Simulation summary

crystal & method & N 1s core-level shift [eV] & right-atom Si 2p BE shift [eV] \\
\hline
O-bridged dimer NC-Si-O-Si-F & r2SCAN ΔSCF with a full core hole & -1.12 & 1.65 \\